[r²SCAN] tetragonal Ca2Ni3RhSb4 (No. 115): principal EFG component V_zz at the Ca site = -0.35 ×10²¹ V/m², calcium electric field gradient (EFG) asymmetry parameter = 0.66, Ca NQCC (absolute value) = 0.340 MHz, Ca NQR frequency ν_NQR (highest line) = 0.070 MHz, principal EFG component V_zz at the Rh site = -0.31 ×10²¹ V/m², rhodium electric field gradient (EFG) asymmetry parameter = 0.00
[r²SCAN] Ba2SmOsO6 (Fm-3m), (111) surface, ending in half a plane of Sm over Ba (remark: The ionisation energy lies outside the usual range, so it may be wrong; 4f levels left out): energy of filled surface states above the top of the valence band = 0.16 eV, unoccupied surface-state position below the conduction band edge = 0.33 eV, direction-averaged surface stress (tensile positive) = 1.1 N/m
[r²SCAN] hexagonal Ga3Hf3Ti2 (No. 193): spontaneous magnetization = 0.13 T, spin polarization at the Fermi level = -32 %
[HSE06] β-Li3PO4 (Pmn21), interstitial H: (1-/1+) transition level above the valence band = 4.90 eV, (1-/1+) transition level below the conduction band = 3.11 eV
[r²SCAN] tetragonal Au2CuTa (No. 99): ε_2^inter(0.5 eV) = 77, ε_2^inter(0.75 eV) = 58, ε_2^inter(1 eV) = 38, ε_2^inter(1.25 eV) = 30, ε_2^inter(1.5 eV) = 21, ε_2^inter(2 eV) = 16
[r²SCAN] tetragonal FeGa3Pt12 (No. 123): maximum integrated spin magnetization within an atomic sphere = 3.64 Bohr magnetons
[rev-vdW-DF2] orthorhombic BCu3Mg (No. 38): electronic density of states near the Fermi level (within about 0.2 eV) = 0.362 states/eV per atom
[r2SCAN+SOC] TlPbI3 (Cmcm), holes: Seebeck coefficient (1e+18 cm⁻³ doping, 300 K) = 524 μV/K, Seebeck coefficient (1e+19 cm⁻³ doping, 300 K) = 334 μV/K, Seebeck coefficient (1e+20 cm⁻³ doping, 300 K) = 176 μV/K, Seebeck coefficient (1e+21 cm⁻³ doping, 300 K) = 51 μV/K